Computed values

Mn3IrGe (space group P213) | r2SCAN | magnetisation μ_0M: 0.56 T | P(E_F): -15 %